## CoAs₂O₆ (space group P3̄1m)
r2SCAN+U results
u_rms,∥c(Co, 298 K): 0.073 Å
rms displacement of Co perpendicular to c at 298 K: 0.068 Å
u_rms,∥c(As, 298 K): 0.061 Å
rms displacement of As perpendicular to c at 298 K: 0.050 Å
u_rms,∥c(O, 298 K): 0.069 Å
rms displacement of O perpendicular to c at 298 K: 0.065 Å

## TlGeS₂ (space group Pnma)
r2SCAN+rVV10 results
root mean square displacement (RMSD) of Tl along the crystallographic a axis at 298 K: 0.165 Å
√⟨u_b²⟩ of Tl at 298 K: 0.232 Å
u_rms,∥c(Tl, 298 K): 0.166 Å
root mean square displacement (RMSD) of Ge along the crystallographic a axis at 298 K: 0.124 Å
√⟨u_b²⟩ of Ge at 298 K: 0.114 Å
u_rms,∥c(Ge, 298 K): 0.126 Å

## Ca₅Sb₂Te₂ (space group Cmce)
r2SCAN+rVV10 results
root mean square displacement (RMSD) of Ca along the crystallographic a axis at 298 K: 0.106 Å
√⟨u_b²⟩ of Ca at 298 K: 0.116 Å
u_rms,∥c(Ca, 298 K): 0.115 Å
root mean square displacement (RMSD) of Sb along the crystallographic a axis at 298 K: 0.100 Å
√⟨u_b²⟩ of Sb at 298 K: 0.090 Å
u_rms,∥c(Sb, 298 K): 0.089 Å

## NaAsS₂ (space group P2₁/c)
r2SCAN results
root mean square displacement (RMSD) of S along the crystallographic a axis at 298 K: 0.149 Å
√⟨u_b²⟩ of S at 298 K: 0.138 Å
u_rms,∥c(S, 298 K): 0.140 Å

## Sr₃SiO (space group Pnma)
r2SCAN+rVV10 results
root mean square displacement (RMSD) of Sr along the crystallographic a axis at 298 K: 0.113 Å
√⟨u_b²⟩ of Sr at 298 K: 0.109 Å
u_rms,∥c(Sr, 298 K): 0.109 Å
root mean square displacement (RMSD) of Si along the crystallographic a axis at 298 K: 0.111 Å
√⟨u_b²⟩ of Si at 298 K: 0.107 Å
u_rms,∥c(Si, 298 K): 0.107 Å

## La₂OSeF₂ (space group P6₃/m)
r2SCAN results
u_rms,∥c(La, 298 K): 0.070 Å
rms displacement of La perpendicular to c at 298 K: 0.077 Å
u_rms,∥c(O, 298 K): 0.082 Å
rms displacement of O perpendicular to c at 298 K: 0.086 Å
u_rms,∥c(Se, 298 K): 0.085 Å
rms displacement of Se perpendicular to c at 298 K: 0.090 Å

## monoclinic AlNbO4 (space group C2/m)
r2SCAN results
root mean square displacement (RMSD) of O along the crystallographic a axis at 298 K: 0.078 Å
√⟨u_b²⟩ of O at 298 K: 0.078 Å
u_rms,∥c(O, 298 K): 0.080 Å

## NaCaMn2(HPO4)2(PO4) (space group C2/c)
r2SCAN+U results
root mean square displacement (RMSD) of Na along the crystallographic a axis at 298 K: 0.149 Å
√⟨u_b²⟩ of Na at 298 K: 0.165 Å
u_rms,∥c(Na, 298 K): 0.134 Å
root mean square displacement (RMSD) of Ca along the crystallographic a axis at 298 K: 0.079 Å
√⟨u_b²⟩ of Ca at 298 K: 0.088 Å
u_rms,∥c(Ca, 298 K): 0.101 Å

## Ta2Ir2InSb (space group I-42d)
r2SCAN results
u_rms,∥c(Ta, 298 K): 0.056 Å
rms displacement of Ta perpendicular to c at 298 K: 0.056 Å
u_rms,∥c(Ir, 298 K): 0.057 Å
rms displacement of Ir perpendicular to c at 298 K: 0.057 Å
u_rms,∥c(In, 298 K): 0.064 Å
rms displacement of In perpendicular to c at 298 K: 0.065 Å

## Ba₂ZnBiAs (space group P2₁/m)
r2SCAN+rVV10 results
root mean square displacement (RMSD) of Bi along the crystallographic a axis at 298 K: 0.127 Å
√⟨u_b²⟩ of Bi at 298 K: 0.103 Å
u_rms,∥c(Bi, 298 K): 0.132 Å
root mean square displacement (RMSD) of As along the crystallographic a axis at 298 K: 0.122 Å
√⟨u_b²⟩ of As at 298 K: 0.109 Å
u_rms,∥c(As, 298 K): 0.124 Å

## oP10-FeB₄
r2SCAN results
root mean square displacement (RMSD) of Fe along the crystallographic a axis at 298 K: 0.055 Å
√⟨u_b²⟩ of Fe at 298 K: 0.044 Å
u_rms,∥c(Fe, 298 K): 0.052 Å
root mean square displacement (RMSD) of B along the crystallographic a axis at 298 K: 0.066 Å
√⟨u_b²⟩ of B at 298 K: 0.056 Å
u_rms,∥c(B, 298 K): 0.062 Å

## layered LiCrO2 (space group R-3m)
r2SCAN+U results
u_rms,∥c(Li, 298 K): 0.101 Å
rms displacement of Li perpendicular to c at 298 K: 0.122 Å
u_rms,∥c(Cr, 298 K): 0.060 Å
rms displacement of Cr perpendicular to c at 298 K: 0.052 Å
u_rms,∥c(O, 298 K): 0.068 Å
rms displacement of O perpendicular to c at 298 K: 0.065 Å

## CsTiF₄ (space group P4/nmm)
r2SCAN+U results
u_rms,∥c(Cs, 298 K): 0.161 Å
rms displacement of Cs perpendicular to c at 298 K: 0.136 Å
u_rms,∥c(Ti, 298 K): 0.095 Å
rms displacement of Ti perpendicular to c at 298 K: 0.083 Å
u_rms,∥c(F, 298 K): 0.140 Å
rms displacement of F perpendicular to c at 298 K: 0.149 Å

## C7H7CoNO6 (space group C2/c)
r2SCAN+rVV10 results
root mean square displacement (RMSD) of Co along the crystallographic a axis at 298 K: 0.098 Å
√⟨u_b²⟩ of Co at 298 K: 0.091 Å
u_rms,∥c(Co, 298 K): 0.131 Å
root mean square displacement (RMSD) of C along the crystallographic a axis at 298 K: 0.093 Å
√⟨u_b²⟩ of C at 298 K: 0.097 Å
u_rms,∥c(C, 298 K): 0.150 Å

## RbIO₂F₂ (space group Pca2₁)
r2SCAN results
root mean square displacement (RMSD) of O along the crystallographic a axis at 298 K: 0.185 Å
√⟨u_b²⟩ of O at 298 K: 0.203 Å
u_rms,∥c(O, 298 K): 0.179 Å
root mean square displacement (RMSD) of F along the crystallographic a axis at 298 K: 0.203 Å
√⟨u_b²⟩ of F at 298 K: 0.168 Å
u_rms,∥c(F, 298 K): 0.232 Å

## Sm₂Co(SO₄)₂(TeO₃)₂ (space group P1̄)
r2SCAN+U results
root mean square displacement (RMSD) of O along the crystallographic a axis at 298 K: 0.121 Å
√⟨u_b²⟩ of O at 298 K: 0.118 Å
u_rms,∥c(O, 298 K): 0.111 Å

## ordered Mg₀.₂₅Hg₀.₅Cd₀.₂₅S (space group I4̄2m)
r2SCAN+rVV10 results
u_rms,∥c(S, 298 K): 0.124 Å
rms displacement of S perpendicular to c at 298 K: 0.130 Å

## V₂O₃(OH)₂ (space group C2/m)
r2SCAN+U+rVV10 results
root mean square displacement (RMSD) of H along the crystallographic a axis at 298 K: 0.175 Å
√⟨u_b²⟩ of H at 298 K: 0.145 Å
u_rms,∥c(H, 298 K): 0.115 Å

## MnTiTeO₆ (space group P3̄1c)
r2SCAN+U results
u_rms,∥c(Mn, 298 K): 0.082 Å
rms displacement of Mn perpendicular to c at 298 K: 0.088 Å
u_rms,∥c(Ti, 298 K): 0.094 Å
rms displacement of Ti perpendicular to c at 298 K: 0.065 Å
u_rms,∥c(Te, 298 K): 0.069 Å
rms displacement of Te perpendicular to c at 298 K: 0.059 Å

## CaMg(TeO₃)₂ (space group C2/c)
r2SCAN results
root mean square displacement (RMSD) of Te along the crystallographic a axis at 298 K: 0.100 Å
√⟨u_b²⟩ of Te at 298 K: 0.135 Å
u_rms,∥c(Te, 298 K): 0.113 Å
root mean square displacement (RMSD) of O along the crystallographic a axis at 298 K: 0.149 Å
√⟨u_b²⟩ of O at 298 K: 0.135 Å
u_rms,∥c(O, 298 K): 0.130 Å

## Ba2SiSe2S2 (space group P21/m)
r2SCAN+rVV10 results
root mean square displacement (RMSD) of Se along the crystallographic a axis at 298 K: 0.135 Å
√⟨u_b²⟩ of Se at 298 K: 0.100 Å
u_rms,∥c(Se, 298 K): 0.124 Å
root mean square displacement (RMSD) of S along the crystallographic a axis at 298 K: 0.116 Å
√⟨u_b²⟩ of S at 298 K: 0.191 Å
u_rms,∥c(S, 298 K): 0.099 Å

## matlockite (PbClF) (space group P4/nmm)
r2SCAN results
u_rms,∥c(Pb, 298 K): 0.127 Å
rms displacement of Pb perpendicular to c at 298 K: 0.117 Å
u_rms,∥c(Cl, 298 K): 0.124 Å
rms displacement of Cl perpendicular to c at 298 K: 0.126 Å
u_rms,∥c(F, 298 K): 0.117 Å
rms displacement of F perpendicular to c at 298 K: 0.118 Å

## YOF (space group Pnma)
r2SCAN results
root mean square displacement (RMSD) of Y along the crystallographic a axis at 298 K: 0.064 Å
√⟨u_b²⟩ of Y at 298 K: 0.063 Å
u_rms,∥c(Y, 298 K): 0.064 Å
root mean square displacement (RMSD) of O along the crystallographic a axis at 298 K: 0.081 Å
√⟨u_b²⟩ of O at 298 K: 0.071 Å
u_rms,∥c(O, 298 K): 0.067 Å

## BiIn₂Te₄ (space group P4/nnc)
r2SCAN+rVV10 results
u_rms,∥c(Bi, 298 K): 0.137 Å
rms displacement of Bi perpendicular to c at 298 K: 0.136 Å
u_rms,∥c(In, 298 K): 0.107 Å
rms displacement of In perpendicular to c at 298 K: 0.148 Å
u_rms,∥c(Te, 298 K): 0.134 Å
rms displacement of Te perpendicular to c at 298 K: 0.130 Å

## Co(CH4N2S)2(SCN)2 (space group P-1)
r2SCAN+rVV10 results
root mean square displacement (RMSD) of S along the crystallographic a axis at 298 K: 0.145 Å
√⟨u_b²⟩ of S at 298 K: 0.166 Å
u_rms,∥c(S, 298 K): 0.131 Å

## NH4In(C2O4)2·2H2O (space group P6222)
r2SCAN+rVV10 results
u_rms,∥c(N, 298 K): 0.208 Å
rms displacement of N perpendicular to c at 298 K: 0.207 Å
u_rms,∥c(H, 298 K): 0.258 Å
rms displacement of H perpendicular to c at 298 K: 0.247 Å
u_rms,∥c(In, 298 K): 0.126 Å
rms displacement of In perpendicular to c at 298 K: 0.112 Å

## FrNiAlF₆ (space group Imma)
r2SCAN+U results
root mean square displacement (RMSD) of Al along the crystallographic a axis at 298 K: 0.068 Å
√⟨u_b²⟩ of Al at 298 K: 0.079 Å
u_rms,∥c(Al, 298 K): 0.076 Å
root mean square displacement (RMSD) of F along the crystallographic a axis at 298 K: 0.108 Å
√⟨u_b²⟩ of F at 298 K: 0.110 Å
u_rms,∥c(F, 298 K): 0.110 Å

## KHoBeF₆ (space group P2₁/m)
r2SCAN results
root mean square displacement (RMSD) of K along the crystallographic a axis at 298 K: 0.128 Å
√⟨u_b²⟩ of K at 298 K: 0.133 Å
u_rms,∥c(K, 298 K): 0.136 Å
root mean square displacement (RMSD) of Ho along the crystallographic a axis at 298 K: 0.080 Å
√⟨u_b²⟩ of Ho at 298 K: 0.071 Å
u_rms,∥c(Ho, 298 K): 0.076 Å

## BiSb₇Te₁₂ (space group C2/m)
r2SCAN+rVV10 results
root mean square displacement (RMSD) of Bi along the crystallographic a axis at 298 K: 0.123 Å
√⟨u_b²⟩ of Bi at 298 K: 0.120 Å
u_rms,∥c(Bi, 298 K): 0.140 Å
root mean square displacement (RMSD) of Sb along the crystallographic a axis at 298 K: 0.124 Å
√⟨u_b²⟩ of Sb at 298 K: 0.121 Å
u_rms,∥c(Sb, 298 K): 0.147 Å

## Sr₆Cr₉O₂S₂₂ (space group R3̄)
r2SCAN results
u_rms,∥c(Sr, 298 K): 0.115 Å
rms displacement of Sr perpendicular to c at 298 K: 0.146 Å
u_rms,∥c(Cr, 298 K): 0.107 Å
rms displacement of Cr perpendicular to c at 298 K: 0.099 Å
u_rms,∥c(O, 298 K): 0.101 Å
rms displacement of O perpendicular to c at 298 K: 0.130 Å

## aluminium cyclohexaphosphate (AlP₃O₉)
r2SCAN results
root mean square displacement (RMSD) of Al along the crystallographic a axis at 298 K: 0.069 Å
√⟨u_b²⟩ of Al at 298 K: 0.072 Å
u_rms,∥c(Al, 298 K): 0.070 Å
root mean square displacement (RMSD) of P along the crystallographic a axis at 298 K: 0.075 Å
√⟨u_b²⟩ of P at 298 K: 0.072 Å
u_rms,∥c(P, 298 K): 0.071 Å

## SrAl2(PO4)2F2 (space group P212121)
r2SCAN results
root mean square displacement (RMSD) of F along the crystallographic a axis at 298 K: 0.087 Å
√⟨u_b²⟩ of F at 298 K: 0.084 Å
u_rms,∥c(F, 298 K): 0.087 Å